Task: estimate the HSE06 result for SrAmVO$_4$ (space group I4mm).
Answer: max abs(m) in Am atomic spheres 5.48 μ_B and max abs(m) in V atomic spheres 1.43 μ_B

Q: What does HSE06 give for KCr2HfO8 (space group C2/m)?
A: The max abs(m) in Cr atomic spheres is 0.45 μ_B.